Calculated properties

1. Cr₂Cu₅Ga₃ (Pmm2): r2SCAN conventional cell volume 517.6 Å³, number of formula units Z 4
2. YNiC₂ (Amm2): B3LYP conventional cell volume (Z = 2) 99.60 Å³, volume per atom 12.45 Å³